Li<sub>3</sub>CdTl<sub>2</sub> (P4/mmm, #123) was studied in Ziman's formula (on r2SCAN's electron-phonon coupling, with PBEsol's spin-orbit correction), where its rise of the phonon-limited resistivity with temperature at 300 K in r2SCAN, with any correction for spin-orbit coupling equals 0.347 % per K.
Within Ziman's formula (on r2SCAN's electron-phonon coupling, with PBEsol's spin-orbit correction), Zr2SnGe3 (Pmma) is found to have a rise of the phonon-limited resistivity with temperature at 300 K in r2SCAN, with any correction for spin-orbit coupling of 0.365 % per K.
ScTaB<sub>4</sub> (Immm, #71) (spin-orbit: if heavy) was studied in Ziman's formula (on r2SCAN's electron-phonon coupling, with PBEsol's spin-orbit correction), where its rise of the phonon-limited resistivity with temperature at 300 K in r2SCAN, with any correction for spin-orbit coupling equals 0.500 % per K.
PtCu<sub>7</sub> (Fm-3m, #225) was studied in Ziman's formula (on r2SCAN's electron-phonon coupling, with PBEsol's spin-orbit correction), where its rise of the phonon-limited resistivity with temperature at 300 K in r2SCAN, with any correction for spin-orbit coupling equals 0.362 % per K.